First-principles data

1. Zr2NSe (P63/mmc): DFT-r2SCAN enthalpy of formation -1.7 eV per atom
2. B6As (R-3m): diffusion Monte Carlo on cohesion (with LDA's fixed nodes, against r²SCAN) change in cohesive energy on going from DFT to diffusion QMC -0.13 eV per atom